Simulation summary

monoclinic C₁₂H₁₂N₄ (P2₁/c, monoclinic)
functional: r²SCAN+rVV10
unit cell volume: 476.0 Å³
number of atoms in the cell: 56
volume per atom: 8.500 Å³